Calculated properties

Calculations on D024 HfPd3 with r2SCAN yield a per cent change in a-axis length for a unit-cell volume change of 1 per cent of 0.33 and a linear strain along c (%) per 1% increase in volume of 0.33.

With HSE06, we obtain for TaPd2 (Cmcm) (-0.8% biaxial strain in the (001) plane) a lowest optical phonon frequency at Γ (imaginary shown as negative) of 126.2 cm-1.